Calculated properties

BaTeS3 (Pnma), (001) surface, 22.0 Å film; r2SCAN; surface EA: 2.8 eV
CaGa2SiN4 (I-42m), (100) surface, 4.9 Å film; r2SCAN; surface EA: 4.5 eV
ScAl7N8 (Cm), (001) surface, ending in Al2N over N, from the bulk band edges; r2SCAN; surface EA: 1.8 eV
CuMg2O3(20-1) slab (No. 12), terminated by O over Mg, from the bulk band edges; HSE06; surface EA: 1.9 eV
YSc3(BO3)4(01-12) slab (No. 155), terminated by a half-occupied layer of O over ScBO (out of YScB2O2), a half-occupied layer of O and O, from the bulk band edges; r2SCAN; surface EA: 1.8 eV
FeAl3(101) slab (No. 136), terminated by a half-occupied layer of Al over Al and Al, from the bulk band edges; r2SCAN; surface EA: 3.9 eV
PtSSe, sheet; r²SCAN+SOC (remark: doubtful); EA: 4.9 eV
Rb2NaMnO4(100) slab (No. 11), terminated by Na over 2 O, from the bulk band edges; r²SCAN+U; surface EA: 1.4 eV
Ca2SF2, (11-20) slab, ~10 Å thick, indexed on the ordered crystal's axes, outermost Ca replaced by Zn; PBEsol; EA: 4.0 eV
ilmenite-type MnSnO3(0001) slab (No. 148), terminated by Mn over 3 O, from the bulk band edges; r²SCAN+U; surface EA: 3.4 eV
PbBiO2Cl(110) slab (No. 63), t_film = 5.1 Å; r2SCAN; surface EA: 2.3 eV
Y2TiVO6(001) slab (No. 14), terminated by a half-occupied layer of Y2O2 over 2 O, TiV, 2 O, Y2O2 and 2 O, from the bulk band edges; HSE06; surface EA: 0.6 eV
BaCrO4 (Pnma), (100) surface, ending in BaO over O, from the bulk band edges; HSE06; surface EA: 2.4 eV
Si (P21/m), (010) surface, 5.8 Å film, hydrogen-capped; r²SCAN+rVV10; surface EA: 2.9 eV
Sr2VO(AsO4)2(10-1) slab (No. 9), terminated by O over O and O, from the bulk band edges; r²SCAN+U; surface EA: 4.2 eV
BaSr3Ti4O12(110) slab (No. 107), terminated by a half-occupied layer of O over Sr2Ti2O2, from the bulk band edges; HSE06; surface EA: 3.8 eV
BaAl(BO3)F2 (P-62c), (0001) surface, ending in F over Ba, from the bulk band edges; HSE06; surface EA: -1.0 eV
valentinite (Sb2O3), (010)-oriented surface, terminated by O over Sb, from the bulk band edges; r2SCAN; surface EA: 3.4 eV
MgZnS2(110) slab (No. 122), t_film = 5.9 Å; HSE06; surface EA: 2.9 eV
TiSn7O16(110) slab (No. 71), terminated by 4 O over TiSn3, from the bulk band edges; HSE06; surface EA: 5.7 eV
W7MoSe16(0001) slab (No. 187), terminated by 4 Se over 4 W, from the bulk band edges; r²SCAN+rVV10; surface EA: 4.0 eV
RaTe, (110) slab, approximately 13 Å thick; PBEsol; EA: 2.5 eV
In7GaSe8, free-standing 2D crystal; r2SCAN (remark: doubtful); EA: 4.2 eV
Hf2S3Se (No. 11), free-standing 2D crystal, 3 monolayers; rVV10; surface EA: 5.3 eV
SrTcO3(100) slab (No. 12), t_film = 12.2 Å; HSE06; surface EA: 2.6 eV
Ba2V2O7(001) slab (No. 2), terminated by O over BaO3, from the bulk band edges; HSE06; surface EA: 2.1 eV
Ca3MgTe4(001) slab (No. 123), terminated by MgTe over CaTe, from the bulk band edges; HSE06; surface EA: 3.6 eV
MgZnSi2As4 (I-4), (101) surface, ending in half a plane of As over Mg, from the bulk band edges; HSE06; surface EA: 3.0 eV
ZnSe (R3m), (11-20) surface, 8.0 Å film; r2SCAN; surface EA: 3.5 eV [experiment: ZnSe (F-43m): surface electron affinity = 4.09 eV (300 K)]
Sc2TeS2(001) slab (No. 71), terminated by a half-occupied layer of Te over Sc, from the bulk band edges; r²SCAN+rVV10; surface EA: 5.2 eV
hexagonal ZnS(11-20) slab, terminated by ZnS over ZnS, from the bulk band edges; HSE06; surface EA: 3.3 eV [experiment: ZnS (cubic, F-43m): surface electron affinity = 3.9 eV (298 K)]
Cd2CuP2O8(001) slab (No. 2), t_film = 13.0 Å; PBEsol; surface EA: 5.5 eV